Calculations on CoSrSi (P4/nmm) with HSE12s yield a cell volume V (6 atoms) of 137.0 Å³. Calculations on Mg3BeS4 (I-42m) with PET-OMat-S (machine-learned potential) yield a volume of the conventional unit cell of 330.4 Å³ and a number of formula units Z of 2. With r²SCAN, we obtain for Ir7Ru (Fm-3m) a unit cell volume (Z = 4) of 451.7 Å³. Calculations on V2CuO6 (P-1) with HSE06 yield a unit-cell volume (9 atoms) of 118.3 Å³. With PBEsol, we obtain for Zn4Se3Te (P3m1) a unit-cell volume of 189.7 Å³ and a number of formula units Z of 1. With r²SCAN+rVV10, we obtain for CsPtGa (Cmme) a cell volume (Z = 4) of 503.2 Å³. Calculations on Ti4S7Se (R3m) with PET-OMAD-S (machine-learned potential) yield a unit cell volume (hexagonal axes) of 675.6 Å³ and a number of formula units Z of 3. Calculations on BiCeTl2S4 (P2/m) with r²SCAN+rVV10 yield a unit cell volume (Z = 1) of 219.5 Å³. Calculations on Ta2ScB4 (Immm) with PBE yield a volume of the unit cell of 149.7 Å³ and a number of formula units Z of 2. Calculations on Al3CuCo (P-3m1) with r²SCAN yield a conventional cell volume of 138.8 Å³ and a number of formula units Z of 2. Calculations on Al5GaN3As3 (P3m1) with PBEsol yield a cell volume V of 190.5 Å³ and a number of atoms in the cell of 12. Calculations on Na2CsSbSe4 (I-42m) with r²SCAN yield a cell volume (16 atoms) of 542.6 Å³ and a volume per atom of 33.91 Å³. Calculations on MoTa3C4 (Pm-3m) with PBE yield a conventional cell volume (Z = 1) of 88.32 Å³ and a volume per atom of 11.04 Å³. Calculations on Sn2Co6B (Fm-3m) with r²SCAN yield a unit cell volume (36 atoms) of 425.9 Å³. Calculations on Zn6Pd38As (Amm2) with r²SCAN yield a volume of the unit cell of 1339 Å³, a number of atoms in the cell of 90 and a volume per atom of 14.88 Å³. With TM, we obtain for In2CCl2 (P-3m1) a cell volume (Z = 1) of 96.78 Å³. Calculations on GaFe2Y2 (P2/m) with HSEsol yield a unit cell volume of 93.03 Å³, a number of atoms in the cell of 5 and a volume per atom of 18.61 Å³. Calculations on RuPt2Cd (P4/mmm) with optPBE-vdW yield a cell volume V of 65.13 Å³ and a number of formula units Z of 1. Calculations on SrAg2P2 (I4/mmm) with SOGGA yield a cell volume (10 atoms) of 190.2 Å³ and a volume per atom of 19.02 Å³. With r²SCAN, we obtain for Zr3Mo2Co2Si2 (Pnma) a conventional cell volume of 573.5 Å³ and a number of atoms in the cell of 36. With r²SCAN, we obtain for K2OsSnH6 (P3m1) a unit-cell volume (10 atoms) of 244.6 Å³. With PBE, we obtain for NiErGe2 (Immm) a unit cell volume (Z = 8) of 560.0 Å³. With PET-MAD-S 1.6 (machine-learned potential), we obtain for InGaAs2 (R-3m) a cell volume (hexagonal axes) of 251.0 Å³ and a number of formula units Z of 3. With MACE-MPA-0 (machine-learned potential), we obtain for Pd2Sc3Mg (P4/mmm) a cell volume of 118.1 Å³ and a number of atoms in the cell of 6. Calculations on Sb4Bi3Br3 (C2/m) with PBE yield a unit cell volume of 700.8 Å³ and a number of atoms in the cell of 20. With r²SCAN+rVV10, we obtain for Ti4ScP5 (P6_3/mmc) a unit cell volume of 318.8 Å³ and a number of formula units Z of 2. With rev-vdW-DF2, we obtain for SnGe3AsS2Cl (Pm) a unit cell volume of 188.7 Å³, a number of formula units Z of 1 and a volume per atom of 23.59 Å³. Calculations on Pt2Be (Pnma) with r²SCAN yield a conventional cell volume (12 atoms) of 154.2 Å³. With PET-OMat-S (machine-learned potential), we obtain for Hg2STe (Pmc2_1) a cell volume V of 253.6 Å³ and a number of formula units Z of 2. Calculations on CaZnFeAs2O10 (P-1) with r²SCAN+U yield a unit-cell volume of 184.2 Å³ and a number of atoms in the cell of 15. Calculations on PdSnTe4 (C2/m) with r²SCAN+D3(BJ) yield a cell volume of 341.5 Å³ and a number of atoms in the cell of 12. Calculations on TiPb3O6 (R3) with r²SCAN+rVV10 yield a conventional cell volume (hexagonal axes) of 408.3 Å³ and a number of atoms in the cell of 30.